Calculated properties

## tetragonal Eu₃Dy₂Si₃ (I4/m, #87)
r²SCAN results
density: 6.79 g/cm³
energy above competing phases: 9 meV/atom
states at Fermi level: 0.49 per eV per atom

## orthorhombic HfFeAl (Imma, #74)
r²SCAN results
density: 9.24 g/cm³
energy above competing phases: 9 meV/atom
cohesive energy: 5.26 eV/atom
states at Fermi level: 0.53 per eV per atom

## SrMg6Zn3 (C2/m)
r2SCAN+rVV10 results
density: 3.35 g/cm³
energy above competing phases: 3 meV/atom
cohesive energy: 1.90 eV/atom
states at Fermi level: 0.37 per eV per atom

## monoclinic Rb₂Pb₂S₃ (C2/m, #12)
r²SCAN results
density: 4.751 g/cm³
mean distance to the nearest neighbour: 2.842 Å
lattice constant a: 14.29 Å
lattice constant b: 4.386 Å
β of the conventional cell: 100.6 °
mean distance from Rb to its 4 nearest neighbours: 3.220 Å